formula; space group; functional; result
Co1 Fr2 Li2 O4; #2; r²SCAN+U; unit-cell volume (18 atoms) 314.6 Å³
Cd2 O4 V1; #12; MACE-MPA-0 (machine-learned potential); unit-cell volume (Z = 2) 196.2 Å³
ordered Cd0.2Hg0.8S; #160; MACE-MPA-0 (machine-learned potential); unit-cell volume (hexagonal axes, 30 atoms) 809.3 Å³
Mo1 V1; #74; DFT (r2SCAN); unit-cell volume (Z = 4) 114.8 Å³